crystal	case	theory	dopant acceptor level above the VBM [eV]	min(ET − EV, EC − ET) for the deepest defect level [eV]
double perovskite strontium aluminum niobate	Na incorporated on the Sr sublattice	r2SCAN, against HSE06's band edges	0.47	0.47